Simulation summary

[r2SCAN linear response] Ca3Fe2O5Br2 (I4/mmm): spin-wave bandwidth (linear response) = 143 meV, Weiss temperature from linear-response exchange parameters = -1273 K, magnon velocity from linear response = 51.7 km s⁻¹
[PET-OMat-S (machine-learned potential)] NaMgAs (P4/nmm), -2% biaxial strain in the (001) plane: orientation-averaged phonon thermal conductivity at room temperature = 2.725 W/m·K, κL perpendicular to c at room temperature = 3.259 W/m·K, c-axis κ_lat at room temperature = 1.656 W/m·K, Tr(κL)/3 at room temperature with zero isotopic mass variance = 2.777 W/m·K
[r2SCAN+U] MnTiCl5 (C2/m): crystallographic density Dx = 2.63 g/cm^3, decomposition energy (negative if stable) = 7 meV per atom
[PET-OMAD-S (machine-learned potential)] YPtP (F-43m): lowest q = 0 optical phonon frequency ν_opt (minus sign if imaginary) = 122.2 cm-1